DFT results

Crystal & Symmetry & Functional & Enthalpy of mixing ΔH$_{mix}$ from the Cmc21 end members BeHg$_{2}$Te$_{3}$ and BeHg$_{2}$Se$_{3}$ [meV per atom] \\
\hline
Hg$_{2}$BeTeSe$_{2}$ & Cmc2$_{1}$, No. 36 & optPBE-vdW & 12.54 \\